{"compound": "hexagonal Bi2Nb3S6(0001)", "space_group": "P6_3/mcm", "system": "terminated by 2 Bi, with 3 S beneath", "method": "r²SCAN", "WF [eV]": 3.1}
{"compound": "tetragonal NdCo9Ga4", "space_group": "I4/mcm", "method": "r²SCAN", "cell volume per atom [Å^3/atom]": 13}
{"compound": "Cr2MnGeN", "space_group": "Pmm2", "method": "r²SCAN", "average QTAIM charge of Cr [e]": 0.92, "average QTAIM charge of Mn [e]": 0.87, "average QTAIM charge of Ge [e]": -1.01, "average QTAIM charge of N [e]": -1.71}
{"compound": "Mn2Pd4InSn", "space_group": "R-3m", "system": "spins ferromagnetic", "method": "r²SCAN", "magnetic moment [μB per atom]": 1.1}
{"compound": "triclinic NaPb2PuBr8", "space_group": "P-1", "method": "r2SCAN+U", "magnetic moment [μB per atom]": 0.4}
{"compound": "Ca2In2O5", "space_group": "Ima2", "method": "r²SCAN", "remark": "signs depend on the cell's orientation", "second-order nonlinear coefficient d31 [pm/V]": -2.16, "second-order nonlinear coefficient d33 [pm/V]": 1.40, "second-order nonlinear coefficient d32 [pm/V]": -0.25}
{"compound": "tetragonal SrLaAlO4", "space_group": "I4mm", "method": "TASK", "remark": "doubtful", "reciprocal of the direction-averaged inverse hole effective mass [m₀]": 1.730}
{"compound": "orthorhombic VMn2Rh3", "space_group": "Pmmm", "method": "r²SCAN", "d ln μ/d ln V of the magnetic moment μ": 0.86, "bulk modulus [GPa]": 186}
{"compound": "Sr3InRhO6", "space_group": "R-3c", "system": "at 300 K", "method": "r²SCAN", "κL along a in a single 100 nm grain [W/(m K)]": 3.1, "κL along b in a single 100 nm grain [W/(m K)]": 3.1, "intragranular κ_lat along the c axis (grain size 100 nm) [W/(m K)]": 5.8}
{"compound": "amorphous Zr74Al18Si8 oxide", "method": "r2SCAN with HSE06's shift", "remark": "a learned potential made the glass", "theoretical band gap energy by the Tauc method [eV]": 5.202, "refractive index n at λ = 633 nm": 2.077}
{"compound": "θ-Al2O3", "system": "n-type carriers", "method": "HSE06 with spin–orbit coupling", "absolute Seebeck coefficient S(T = 900 K) at doping level N = 1e+18 cm⁻³ [μV/K]": -515, "absolute Seebeck coefficient S(T = 900 K) at doping level N = 1e+19 cm⁻³ [μV/K]": -319, "absolute Seebeck coefficient S(T = 900 K) at doping level N = 1e+20 cm⁻³ [μV/K]": -140}
{"compound": "Pb5Ge3O8", "space_group": "Cm", "method": "r²SCAN", "remark": "doubtful", "reciprocal of the direction-averaged inverse hole effective mass [m₀]": 1.601}
{"compound": "aeschynite-type YCrWO6", "method": "r2SCAN+U", "C11 [GPa]": 294, "C12 [GPa]": 133, "C13 [GPa]": 75.0, "C22 [GPa]": 299, "C23 [GPa]": 113, "C33 [GPa]": 404}
{"compound": "Rb4Mg3H10", "space_group": "I4/mmm", "method": "r2SCAN with spin–orbit coupling", "Eg (r2SCAN+SOC) [eV]": 3.43}
{"compound": "tetragonal CsNaMg2Bi2", "space_group": "P4mm", "method": "GGA-PBEsol", "elastic modulus C44 [GPa]": 3.41, "Poisson's ratio (Voigt–Reuss–Hill average)": 0.296}
{"compound": "tetragonal CuMnTe2", "space_group": "P-4m2", "method": "r2SCAN+rVV10", "unscreened intraband plasma energy [eV]": 3.62, "smallest principal Drude plasma energy ħω_p [eV]": 3.36, "lowest bulk plasmon energy [eV]": 1.61, "energy width of the transparent range above the plasmon [eV]": 0.28, "αs (opaque sample) [%]": 60, "visible light transmittance of a 10 nm film [%]": 68}
{"compound": "C6H4Cl2CuN2S", "space_group": "P21/m", "method": "r2SCAN+rVV10", "compression modulus [GPa]": 21}
{"compound": "tetragonal Ta2NbPt", "space_group": "P4_2/mmc", "method": "r²SCAN", "magnitude of CQ(Nb) [MHz]": 74.9, "highest nuclear quadrupole resonance frequency of niobium [MHz]": 12.5}
{"compound": "Na3CoSn3S8", "space_group": "R-3m", "method": "r²SCAN", "electron effective mass m* [m₀]": 1.10}
{"compound": "C18H12BeN2O2S2", "space_group": "Aea2", "method": "r2SCAN+rVV10", "ΔE(VB1–VB2) [eV]": 0.00}
{"compound": "orthorhombic ScSi(010)/trigonal La2O3(01-11) interface", "method": "r2SCAN+rVV10", "minimum atom–atom distance between film and substrate [angstrom]": 2.06, "interface dipole Δ [eV]": 1.37}
{"compound": "Sr3As4", "space_group": "Fdd2", "system": "N on As's site, site 16b at 0.09 0.33 0.48", "method": "HSE", "ε(+1/0) − Ev [eV]": 0.18, "Ec − ε(+1/0) [eV]": 0.96}
{"compound": "cubic LiNpRh2", "space_group": "Fm-3m", "method": "r2SCAN, with independent particles", "extinction coefficient κ of the film at a wavelength of 365 nm": 2.89, "film refractive index at 365 nm": 2.69}
{"compound": "orthorhombic La2Pd4Cu3", "space_group": "Cmce", "method": "r²SCAN", "electrical resistivity of a square nanowire 8 nm wide at room temperature (r2SCAN, with any SOC correction) [μΩ·cm]": 63.0, "Drude relaxation time at room temperature (r2SCAN, with any spin-orbit correction) [fs]": 14.0, "ρph(77 K) from Ziman's formula (r2SCAN, with any SOC correction) [μΩ·cm]": 8.03, "unscreened plasma frequency (r2SCAN, spin-orbit corrected where applicable) [eV]": 3.00, "relative temperature coefficient of the electron-phonon resistivity, d(ln ρ)/dT, at room temperature [% per K]": 0.345, "maximum-to-minimum directional resistivity ratio from r2SCAN with any spin-orbit coupling correction": 1.02}